Computed values

compound  space group  theory  result
potassium cobalt selenide (KCoSe₂)  No. 160  r²SCAN  unit cell volume (hexagonal axes, Z = 3) 255.1 Å³
manganese scandium selenide (Mn₂Sc₂Se₅)  No. 139  r²SCAN+rVV10  volume of the conventional unit cell 409.0 Å³; number of atoms in the cell 18